Within r²SCAN, monoclinic CaMg₂Ga₂N₄ (Cm, no. 8) is found to have an elastic constant (C11) of 204 GPa, an elastic constant (C12) of 72.1 GPa, an elastic constant (C13) of 104 GPa, an elastic constant (C22) of 274 GPa, an elastic constant (C23) of 61.6 GPa and an elastic constant (C33) of 220 GPa.
triclinic LiAl(IO₃)₄ (P-1, no. 2) was studied in HSE06, where its theoretical least direct gap equals 5.06 eV, its theoretical band gap with spin-orbit coupling equals 4.84 eV and its theoretical least direct gap with spin-orbit coupling equals 4.96 eV.
W3Te (Pm-3n) was studied in MS-PBEl, where its formation energy equals 0.8 eV per atom.
orthorhombic MgAu₂Al₂ (Pmmn, no. 59) was studied in r²SCAN, where its wavelength (dip in reflectance) equals 420 nm and its reflectance (dip in reflectance) equals 54 %.
Within r²SCAN, Reuss's bound at 300 K, rhombohedral CoSc(BO₃)₂ (R-3, no. 148) is found to have a Reuss bulk modulus at 300 K by r2SCAN of 190.8 GPa.
La substituting for Ca (LaCa) in monoclinic CaBi₂O₄ (C2/c, no. 15) (Wyck. 8f, x/a = 0.05, y/b = 0.1, z/c = 0.42) was studied in r²SCAN with HSE06 band edges, where its unpaired electrons (charge +1) equals 0.00, its unpaired electrons (charge 0) equals 1 and its unpaired electrons (charge -1) equals 0.00.
orthorhombic W₂Ru₂CN (Imm2, no. 44) (fixed Ti₂Ru₂CN cell) was studied in r²SCAN, where its density of states within about 0.2 eV of the Fermi level equals 0.579 states/eV per atom, its Drude plasma energy (mean over directions) equals 3.276 eV and its resistivity times mean free path, ρλ (mean over directions) equals 16.63 10⁻¹⁶ Ω m².
Within r²SCAN, double perovskite Ba₂LuSbO₆ is found to have a formation energy of -3.0 eV per atom.
Within r²SCAN, a neutral La interstitial in La2Pt2Pd4B (I4/mmm) (36-atom cell) is found to have a density of states within about 0.4 eV of the Fermi level of 0.366 states/eV per atom.
rhombohedral Sn₂GeSi₂ (R-3m, no. 166) ((0001)-plane biaxial strain: +1.6%) was studied in mBEEF, where its theoretical band gap equals 0.0 eV.
Within r²SCAN, tetragonal Li₄SeS (P4/mmm, no. 123) is found to have a theoretical least direct gap of 3.59 eV.
Within r²SCAN, the CdS(0001)/Na interface is found to have an interface energy of -3.14 J/m².
tetragonal CoCuGa₂ (P4/mmm, no. 123) was studied in r²SCAN, where its elastic constant (C11) equals 185 GPa, its elastic constant (C12) equals 135 GPa, its elastic constant (C13) equals 125 GPa, its elastic constant (C33) equals 202 GPa, its elastic constant (C44) equals 85.2 GPa and its elastic constant (C66) equals 70.1 GPa.
Holes in CdZn3S4 (P-43m) was studied in r²SCAN + spin-orbit coupling, where its highest power factor over relaxation time (300 K) equals 18 ×10¹⁰ W/(m K² s), its highest power factor over relaxation time (600 K) equals 51 ×10¹⁰ W/(m K² s) and its highest power factor over relaxation time (900 K) equals 88 ×10¹⁰ W/(m K² s).
Within r²SCAN, monoclinic La₃Pt₄Si₂ (C2/m, no. 12) is found to have a shear modulus of 30.3 GPa, a Young's modulus of 83.3 GPa, a Poisson ratio of 0.38, a density of 10.3 g/cm³, a hydrostatic bulk modulus of 108 GPa and a universal anisotropy index of 0.50.
Within r²SCAN, orthorhombic TiNiIrPt (Pmmm, no. 47) is found to have a states at Fermi level with spin-orbit coupling of 0.36 per eV per atom and a cohesive energy with spin-orbit coupling of 5.94 eV/atom.
monoclinic CaWB₃ (P2₁/m, no. 11) was studied in r²SCAN, where its shear modulus equals 149 GPa, its Young's modulus equals 354 GPa, its Poisson ratio equals 0.19, its density equals 7.44 g/cm³, its hydrostatic bulk modulus equals 188 GPa and its universal anisotropy index equals 0.36.
Within HSE06, F substituting for C (FC) in 4H-silicon carbide is found to have a metastable transition level above valence band (+3/+2) of 1.21 eV, a metastable transition level below conduction band (+3/+2) of 1.93 eV, a metastable transition level above valence band (+2/+1) of 1.01 eV and a metastable transition level below conduction band (+2/+1) of 2.13 eV.
orthorhombic Rh₂Si (Pnma, no. 62) was studied in HSEsol, where its volume equals 13 Å³ per atom.
15R-ZnS (R3m) was studied in r²SCAN, where its net magnetic moment equals 0.0 μB per atom.
Within r²SCAN+rVV10 with HSE06 band edges, a Si-site vacancy (VSi) in monoclinic SiS₂ (silicon disulfide) (P2₁/c, no. 14) (under the most favorable growth conditions for the defect) (remark: further charges may be stable) is found to have a formation energy with Fermi level in mid gap of 2.03 eV.
AuZn5 (P-62m) (-1.5% biaxial strain in the (0001) plane, other dimensions held) was studied in HSE06 (remark: without LO-TO splitting), where its highest zone-center phonon frequency equals 209 cm⁻¹.
Within r²SCAN0, monoclinic Sc₈SbSi₇O₂₈ (Cm, no. 8) is found to have a theoretical band gap of 3.2 eV.
Within r²SCAN, Os-189 Mossbauer data on monoclinic Sr₂AmOsO₆ (P2₁/c, no. 14) is found to have an isomer shift against a source of ¹⁸⁹Ir (Os) of 0.19 mm/s.
monoclinic V₂Pd₈Cu (C2/m, no. 12) was studied in r²SCAN, where its quadrupole coupling size (Cu) equals 2.85 MHz and its highest NQR line (Cu) equals 1.55 MHz.
Within r²SCAN+rVV10, orthorhombic MgSn₂O₃ (Cmcm, no. 63) is found to have a density of 5.38 g/cm³, an energy above competing phases of 126 meV/atom and a cohesive energy of 4.74 eV/atom.
orthorhombic SrIrAl (Pbcm, no. 57) was studied in r²SCAN, where its states at the Fermi level equals 0.38 per eV per atom.
P-type carriers in monoclinic Sr₃Be₂O₅ (P2₁/c, no. 14) was studied in HSE06 + spin-orbit coupling, where its highest power factor over relaxation time (300 K) equals 8.7 ×10¹⁰ W/(m K² s) and its highest power factor over relaxation time (600 K) equals 13 ×10¹⁰ W/(m K² s).
Within r²SCAN, orthorhombic V₆AlSb (Amm2, no. 38) is found to have a nearest neighbours (V–V) of 2.48 Å, a nearest neighbours (V–Al) of 2.61 Å and a nearest neighbours (V–Sb) of 2.66 Å.
Within r²SCAN, Li₄Al₃Ge₃O₁₂Cl sodalite (absolute temperature 300 K) is found to have a median free path (heat carriers) of 81 nm, a median speed (heat carriers) of 3.0 km/s and a median lifetime (heat carriers) of 26 ps.
amorphous C35H34Si31 at 1.958 g/cm³ was studied in r²SCAN+rVV10 (remark: a learned potential made the glass; this method failed its lab check; its conductivities tend to be low), where its Allen-Feldman thermal conductivity at 300 K equals 0.737 W/(m K) and its thermal diffusivity at 300 K equals 0.422 mm²/s.
S substituting for O (SO) in orthorhombic Cs₂O₂ (cesium peroxide) (Immm, no. 71) (under the most favorable growth conditions for the defect) was studied in r²SCAN+rVV10 with HSE06 band edges (remark: further charges may be stable), where its formation energy with Fermi level in mid gap equals 6.17 eV.